Computed values

K2Li2ZrSe4 (C222, orthorhombic) was studied in r²SCAN, where its highest vibration at Γ, without the longitudinal shift equals 453 cm⁻¹, its frequency of the strongest Raman line equals 220 cm⁻¹, its scattering efficiency of the strongest Raman line above 50 cm⁻¹ equals 443.0 10⁻⁹ per cm and steradian, its scattering efficiency of all the Raman lines above 50 cm⁻¹, longitudinal ones aside equals 1139.6 10⁻⁹ per cm and steradian and its share of the strongest Raman line in the area of all above 50 cm⁻¹, longitudinal ones aside equals 39 %.
Within LDA, an ultrathin sheet of Hf2N2ClBr (R3m, rhombohedral) (2 monolayers) is found to have a cleavage energy of 0.21 J/m2.
Within r²SCAN, RbYSe2 (P63/mmc, hexagonal) is found to have a volume of 31.0 Å³/atom.
ZrPtSi (F-43m, cubic) was studied in GGA-PBEsol (remark: without LO-TO splitting), where its highest zone-center phonon frequency equals 266 cm-1.
Within GGA-PBEsol, zincblende AlP (F-43m, cubic) ((001)-plane biaxial strain: +1.2%) is found to have a density of 2.329 g/cm³, a mean distance to the nearest neighbour of 2.377 Å, a shortest distance from P to its first shell of neighbours of 2.377 Å, a longest distance from P to its first shell of neighbours of 2.377 Å and a strain normal to the (001) plane of -1.256 %. Experiment gives unstrained AlP (F-43m) a density of 2.42 g/cm³.
zincblende ScP was studied in r²SCAN+rVV10, where its net magnetic moment equals 0.00 μB/atom.
Within r²SCAN, Na2Mn2SbAs (P4mm, tetragonal) is found to have a volume of 22.6 Å³/atom.
Nb2CuC MAX phase was studied in r²SCAN, where its density equals 7.77 g/cm³, its energy above competing phases equals 200 meV/atom, its cohesive energy equals 6.34 eV/atom and its states at Fermi level equals 0.64 per eV per atom.
Within GGA-PBEsol, Rb2Pd2PbSn (Pm, monoclinic) is found to have a net magnetic moment of 0.00 μB/atom.
Within r²SCAN, BaCaSi (P4/nmm) is found to have a net magnetic moment of 0.00 μB/atom.
Within GGA-PBEsol, rock-salt HfC (Fm-3m) (at 16 GPa) (remark: without LO-TO splitting) is found to have a highest zone-center phonon frequency of 503 cm-1.
Within r²SCAN, NiZr3Te6 (P-1, triclinic) is found to have a formation energy of -0.96 eV/atom.
Within HSE06@PBE, SnGeSi2O8 (P1, triclinic) is found to have a calculated smallest direct gap of 4.897 eV.
Within GFN1-xTB (tight binding), GeSi3C3Sn (P3m1, trigonal) (under uniaxial strain of -0.5% in the [1-100] direction) is found to have a volume of 14.3 Å³/atom.
CsCdH3 (Pm-3m, cubic) was studied in PBE+D3, where its density of states within about 0.2 eV of the Fermi level equals 0.072 states/eV per atom.
Within r²SCAN+U, VSiO3(PO4) (P1, triclinic) is found to have a volume of 11.1 Å³/atom.